Task: estimate the r2SCAN result for Ca<sub>2</sub>MnTaO<sub>6</sub> (space group No. 11).
Answer: total spin moment 0.00 μB/formula unit

Task: estimate the HISS result for Lu<sub>2</sub>NiO<sub>4</sub> (space group No. 69).
Answer: total spin moment per formula unit 0.00 μB

Task: estimate the r2SCAN result for SrTiPt (space group No. 129).
Answer: net moment 0.00 μB per formula unit

Task: estimate the r2SCAN result for Os<sub>2</sub>TiSi (space group No. 225).
Answer: net moment per formula unit 0.00 μB

Task: estimate the r²SCAN+rVV10 result for ZrMo<sub>2</sub>O<sub>7</sub> (space group No. 65) (remark: the magnetic order is undecided).
Answer: magnetic moment per formula unit 0.00 μB

Task: estimate the r2SCAN result for Y<sub>6</sub>Ni<sub>2</sub>In (space group No. 71).
Answer: total spin moment 0.00 μB/formula unit

Q: What does PBE give for NaClO<sub>4</sub> (space group No. 216)?
A: The magnetic moment per formula unit is 0.00 μB.

Q: What does r2SCAN give for AuTaO<sub>3</sub> (space group No. 12)?
A: The net magnetic moment per formula unit is 0.00 μB.

Task: estimate the HSE06 result for AlBO<sub>2</sub> (space group No. 59).
Answer: total spin moment per formula unit 0.00 μB

Q: What does r2SCAN give for RaLaCuSe<sub>3</sub> (space group No. 63)?
A: The total spin moment is 0.00 μB per formula unit.

Task: estimate the HSE06 result for Mg<sub>2</sub>MnHf<sub>3</sub>Ir<sub>6</sub> (space group No. 71) (remark: another spin order may be lower).
Answer: total spin moment per formula unit 5.00 μB

Task: estimate the vdW-DF-cx result for MnCo<sub>3</sub>Pd<sub>2</sub>Ni<sub>2</sub> (space group No. 115) (remark: another spin order may be lower).
Answer: magnetic moment 10.63 μB per formula unit

Q: What does HSE06 give for SrTi<sub>2</sub>HfO<sub>6</sub> (space group No. 155) (remark: another spin order may be lower)?
A: The net moment is 2.00 μB/formula unit.

Q: What does r²SCAN+rVV10 give for Ho<sub>4</sub>Sb<sub>3</sub>Te (space group No. 221) (remark: 4f moments left out)?
A: The total magnetic moment per formula unit is 0.00 μB.

Task: estimate the r2SCAN result for BaZn<sub>2</sub>O<sub>3</sub> (space group No. 63).
Answer: total magnetic moment 0.00 μB per formula unit

Q: What does r²SCAN+rVV10 give for Y<sub>6</sub>RhAs<sub>2</sub> (space group No. 189)?
A: The net moment is 3.67 μB/formula unit.

Q: What does PBEsol give for FePdPt<sub>2</sub>Ni<sub>4</sub> (space group No. 115) (remark: another spin order may be lower)?
A: The net moment is 6.61 μB per formula unit.

Task: estimate the r2SCAN result for NdHO (space group No. 189) (remark: 4f moments left out).
Answer: total magnetic moment 0.00 μB/formula unit

Task: estimate the PBE0@PBE result for RuLaSr2O6 (space group R-3) (remark: other calculations of this phase find no net moment).
Answer: total spin moment 3.0 μB per formula unit

Task: estimate the rMS-RPBEl result for LaNi<sub>2</sub>O<sub>4</sub> (space group No. 88).
Answer: net magnetic moment per formula unit 1.00 μB

Q: What does r2SCAN give for Ti<sub>3</sub>NbZn<sub>2</sub> (space group No. 65)?
A: The magnetic moment is 0.07 μB per formula unit.

Task: estimate the r²SCAN+rVV10 result for Ge<sub>2</sub>TeSe (space group No. 166).
Answer: total spin moment per formula unit 0.00 μB

Task: estimate the PBEsol result for NbMo3Co3 (space group P-6m2).
Answer: total spin moment 0.00 μB per formula unit

Task: estimate the r2SCAN result for Ni5Zn (space group Cmmm).
Answer: total magnetic moment per formula unit 2.76 μB